Simulation summary

[PBEsol] K2NaLaF6 (space group P4/mbm): volume of the conventional unit cell (20 atoms) = 365.5 Å³